## K2NaAs2 (C2/c)
r²SCAN+rVV10 results
volume: 30.6 Å³/atom

## Rb3PtH5 (P4/mbm), neutral hydrogen vacancy (6-fold site), calculated in a cell of 36 atoms
vdW-DF-cx results
net spin moment of the cell: 1 μB
largest spin moment on one atom: 0.132 μB

## NiB (Cmcm)
r²SCAN results
remark: without LO-TO splitting
highest zone-center phonon: 795 cm-1

## TiCuAu2 (Pmmm)
r²SCAN results
plasma frequency: 4.39 eV
rms Fermi velocity: 5.26 ×10⁵ m/s
resistivity times mean free path: 13.9 ×10⁻¹⁶ Ω m²
lowest plasma frequency: 3.44 eV
highest plasma frequency: 5.28 eV
resistivity times mean free path along best axis: 9.52 ×10⁻¹⁶ Ω m²